Q: What does r2SCAN meta-GGA give for orthorhombic SnLi2TeO6 (space group Pnn2)?
A: The highest polar longitudinal frequency is 785 cm-1.

Task: estimate the r2SCAN meta-GGA result for rhombohedral NdNaS2 (space group R-3m).
Answer: highest polar longitudinal frequency 305 cm-1

Q: What does r²SCAN and r²SCAN+rVV10 give for triclinic Te3SeO8 (space group P-1)?
A: The highest polar longitudinal frequency is 824 cm-1.

Task: estimate the r²SCAN+U and HSE06 result for monoclinic MoScCa2O6 (space group P21/c).
Answer: highest polar longitudinal frequency 777 cm-1

Q: What does r²SCAN and HSE06 give for triclinic AuBaF6 (space group P-1)?
A: The highest polar longitudinal frequency is 619 cm-1.

Task: estimate the r2SCAN meta-GGA result for KAl(CO3)(OH)2 (space group Cmcm).
Answer: highest polar longitudinal frequency 3606 cm-1

Task: estimate the r²SCAN+U and HSE06 result for orthorhombic MnMg2O4 (space group Cmmm).
Answer: highest polar longitudinal frequency 737 cm-1

Task: estimate the r²SCAN+U and PBEsol+U result for trigonal CoZn4O5 (space group P3m1).
Answer: highest polar longitudinal frequency 567 cm-1

Q: What does r2SCAN meta-GGA give for monoclinic Al2Ca2SiO7 (space group P21)?
A: The highest polar longitudinal frequency is 1061 cm-1.

Q: What does r²SCAN and HSE06 give for orthorhombic TiInSr2S5 (space group Cmc21)?
A: The highest polar longitudinal frequency is 389 cm-1.

Q: What does r2SCAN meta-GGA give for trigonal KNaTeO3·3H2O (space group P31c)?
A: The highest polar longitudinal frequency is 3428 cm-1.

Q: What does r2SCAN meta-GGA give for monoclinic ThTe2O6 (space group P21/c)?
A: The highest polar longitudinal frequency is 802 cm-1.

Task: estimate the r²SCAN and r²SCAN+rVV10 result for C12H20 (space group P-1).
Answer: highest polar longitudinal frequency 3114 cm-1

Q: What does PBEsol+U give for rhombohedral IrMgLa2O6 (space group R-3)?
A: The highest polar longitudinal frequency is 690 cm-1.

Task: estimate the r2SCAN meta-GGA result for tetragonal SrGeN2 (space group I-42d).
Answer: highest polar longitudinal frequency 805 cm-1

Q: What does r2SCAN meta-GGA give for orthorhombic YOF (space group Pnma)?
A: The highest polar longitudinal frequency is 591 cm-1.

Q: What does r2SCAN meta-GGA give for cubic GaNiTa (space group F-43m)?
A: The highest polar longitudinal frequency is 305 cm-1.

Q: What does r2SCAN meta-GGA give for Al3O3(PO4) (space group R3m)?
A: The highest polar longitudinal frequency is 1275 cm-1.

Task: estimate the r²SCAN and r²SCAN+rVV10 result for orthorhombic NbO2I (space group Pnma).
Answer: highest polar longitudinal frequency 849 cm-1

Q: What does r²SCAN and r²SCAN+rVV10 give for rhombohedral Sr2SeS (space group R-3m)?
A: The highest polar longitudinal frequency is 269 cm-1.

Q: What does r²SCAN and HSE06 give for orthorhombic AlCuKF6 (space group Pnma)?
A: The highest polar longitudinal frequency is 715 cm-1.

Q: What does r2SCAN meta-GGA give for triclinic RhSi3P2 (space group P1)?
A: The highest polar longitudinal frequency is 533 cm-1.

Task: estimate the r2SCAN meta-GGA result for hexagonal K2SiF6 (space group P63mc).
Answer: highest polar longitudinal frequency 802 cm-1